Simulation summary

We ran PBE on NbV3Ni2B (space group Fd-3m) (remark: another spin order may be lower) and found that its net moment is 1.97 μB/formula unit. We ran r²SCAN on Al2TeSe2 (space group I41md) and found that its M_tot is 0.00 μB per formula unit. We ran r2SCAN+rVV10 on Ca3TeO6 (space group R-3) and found that its M_tot is 0.00 μB per formula unit. When Tl3AgU2Te6 (space group C2/m) is calculated with r2SCAN+rVV10, the magnetic moment is 4.00 μB per formula unit. When Ba5Ni3Ga2O14 (space group P-3m1) is calculated with r2SCAN+U, the total spin moment per formula unit is 0.00 μB. When Co2B (space group P6222) is calculated with r²SCAN, the total magnetic moment is 2.71 μB per formula unit. We ran r2SCAN+rVV10 on TiSe2 (space group R-3m) and found that its total magnetic moment per formula unit is 0.00 μB. When Ti7In4 (space group R-3m) is calculated with PBEsol, the total spin moment is 0.45 μB per formula unit. We ran r²SCAN on EuAgBi (space group Pnma) and found that its total magnetic moment per formula unit is 7.00 μB. When VSnPtS6 (space group Cm) is calculated with HSE06+D3(BJ) (remark: another spin order may be lower), the net moment per formula unit is 1.04 μB. We ran r²SCAN on Nd2GaTe (space group Cmcm) (remark: 4f moments left out; the magnetic order is undecided) and found that its magnetic moment is 0.39 μB per formula unit. We ran PBE on ThB2C (space group Pmma) and found that its magnetic moment is 0.00 μB per formula unit. We ran PBE on tetragonal LiYO2 (space group I41/amd) and found that its M_tot is 0.00 μB per formula unit. When FeRh2Zn (space group P4/mmm) is calculated with PBEsol, the magnetic moment per formula unit is 4.48 μB. When Y3Zr5O3N4 (space group R3m) is calculated with r²SCAN, the net magnetic moment is 0.00 μB per formula unit. We ran r²SCAN on CuV6O15 (space group P-1) and found that its magnetic moment is 0.35 μB/formula unit.